DFT results

Calculations on Ag2F5 (C2/m, #12) with DFT-r2SCAN yield an energy above hull of 0.0 meV/atom, a cohesive energy of 2.70 eV/atom and a density of 5.19 g/cm³.
With DFT-r2SCAN, we obtain for MgPtTiZn (F-43m, #216) a states at Fermi level with spin-orbit coupling of 0.44 per eV per atom and a cohesive energy with spin-orbit coupling of 3.87 eV/atom.